DFT results

* VCr4Ir5 (P4/mmm): MACE-MPA-0 (machine-learned potential) C44 169.2 GPa, isotropic Poisson ratio (VRH) 0.246
* KYSiS4 (P21): DFT-r2SCAN (remark: signs depend on the cell's orientation) linear EO (Pockels) coefficient r22 -2.34 pm/V, linear EO (Pockels) coefficient r32 0.88 pm/V, linear EO (Pockels) coefficient r52 -0.69 pm/V, linear EO (Pockels) coefficient r12 0.60 pm/V, linear EO (Pockels) coefficient r43 0.56 pm/V, linear EO (Pockels) coefficient r61 0.26 pm/V
* NbVO5 (Pnma), holes: HSE06 + spin-orbit coupling maximum S²σ/τ at 300 K 11 ×10¹⁰ W/(m K² s), maximum S²σ/τ at 600 K 20 ×10¹⁰ W/(m K² s), maximum S²σ/τ at 900 K 25 ×10¹⁰ W/(m K² s)
* BaZr5N7 (Cmcm): DFT-r2SCAN avg. Bader charge (Ba) 1.39 e, avg. Bader charge (Zr) 2.24 e, avg. Bader charge (N) -1.80 e